[revPBE] ordered Ga0.5Al0.5P (P3m1, No. 156): volume of the conventional unit cell = 85.83 Å³, number of atoms in the cell = 4, volume per atom = 21.46 Å³
[PET-MAD-S 1.6 (machine-learned potential)] ordered GeSe0.25Te0.75 (Cmmm, No. 65): unit cell volume = 409.7 Å³, number of atoms in the cell = 16
[r2SCAN] Mn2YGeSi (I4mm, No. 107) (remark: doubtful): cell volume V (Z = 2) = 163.6 Å³
[r2SCAN] RhBO3 (Pnma): conventional cell volume = 187.0 Å³, number of formula units Z = 4
[r²SCAN+rVV10] CuBa2S2Cl2 (I4/mmm, No. 139): unit-cell volume = 357.4 Å³, number of atoms in the cell = 14
[BEEF-vdW] BiTlSe2 (R3m, No. 160): unit-cell volume (hexagonal axes) = 386.9 Å³, number of formula units Z = 3, volume per atom = 32.24 Å³
[PBE] zinc-blende CdTe (F-43m): cell volume V = 286.9 Å³, number of formula units Z = 4
[r²SCAN+rVV10] In2CuNaS4 (I-42m, No. 121): unit-cell volume (Z = 2) = 373.0 Å³, volume per atom = 23.31 Å³
[r2SCAN] ZnBaS2 (C2/c, No. 15): unit cell volume (Z = 4) = 402.2 Å³
[HSE06+D3] ZnPSeS2 (C2/m): volume of the unit cell (Z = 4) = 426.9 Å³
[PBEsol] Zn3Cd2SeSTe3 (Cm, No. 8): cell volume V (40 atoms) = 1093 Å³
[PBE] CoDy2P2 (P-3m1, No. 164): unit cell volume (10 atoms) = 190.8 Å³
[PET-OMAD-S+D3(BJ) (machine-learned potential)] MoSeTe (Pmma, No. 51): volume of the unit cell (12 atoms) = 249.8 Å³
[r2SCAN] Nb2CN (Imm2): volume of the unit cell (Z = 2) = 89.40 Å³
[r2SCAN] Co2FeMg (R-3m, No. 166): unit cell volume (hexagonal axes, 36 atoms) = 481.3 Å³
[HSE06] Cu2BeBrCl3 (Cm, No. 8): volume of the unit cell (Z = 2) = 308.8 Å³, volume per atom = 22.06 Å³